Calculated properties

Crystal & System & Functional & Remark & E$_{t}$ − E$_{V}$, vertical transition -1 → 0 [eV] & E$_{c}$ − E$_{vert}$(-1→0) [eV] & E$_{t}$ − E$_{V}$, vertical transition -2 → -1 [eV] & E$_{c}$ − E$_{vert}$(-2→-1) [eV] \\
\hline
Y$_{2}$O$_{3}$ glass & electrons trapped by the film itself, mean value for the sites sampled & HSE & this method missed its lab check; a learned potential made the glass & 3.52 & 1.68 & 3.93 & 1.26 \\